crystal	symmetry	method	volume per atom [Å3/atom]
ErP4Sm2Y	No. 10	r2SCAN	23.5